Computed values

## Sr2Ir2O7 [No. 227]
r2SCAN results
first-neighbor distance r(Ir–O): 1.97 Å
first-neighbor distance r(Sr–O): 2.26 Å

## Pd6AuZn [No. 123]
r2SCAN results
Pd–Pd nearest-neighbor distance: 2.71 Å
first-neighbor distance r(Pd–Zn): 2.71 Å
first-neighbor distance r(Pd–Au): 2.79 Å